{"compound": "Y2HgTe", "space_group": "Cmcm", "method": "r2SCAN meta-GGA", "volume of the conventional unit cell (16 atoms) [Å³]": 446.9}